Formula, Space group, Functional, Result
magnesium palladium silicide MgPd6Si4, "P-6m2, no. 187", DFT-r2SCAN, bare plasma frequency ωpl 4.04 eV; root-mean-square Fermi velocity 5.62 ×10⁵ m/s; λ × ρ0 18.3 ×10⁻¹⁶ Ω m²; lowest Drude plasma frequency 3.87 eV; plasma frequency along the direction where it is highest 4.35 eV; product of resistivity and electron mean free path along the most favourable axis 15.6 ×10⁻¹⁶ Ω m²
cesium mercury indium bromide CsHg2InBr4, "P1, no. 1", r2SCAN+rVV10, dNN(In–Br) 2.51 angstrom; dNN(Hg–Hg) 3.46 angstrom; dNN(Cs–Br) 3.71 angstrom